Computed values

- TiSn$_2$O$_4$ (P4$_2$/mbc, no. 135), small electron polaron: r2SCAN self-trapping energy 0.31 eV, E$_c$ − E$_t$ 0.98 eV, energy cost of the lattice distortion 0.67 eV
- aluminium trifluoride (P4/nmm, no. 129), small hole polaron: r2SCAN self-trapping energy 1.93 eV, trap level above the valence band edge 4.48 eV, energy cost of the lattice distortion 2.55 eV, hopping barrier 1.06 eV
- ZrCoBi (F-43m), self-trapped electron: r2SCAN (remark: no self-trapped carrier was found) self-trapping energy 0.00 eV
- Ba$_2$(BO$_3$)Br (P$\bar{3}$m1, no. 164), small electron polaron: r2SCAN (remark: no self-trapped carrier was found) self-trapping energy 0.00 eV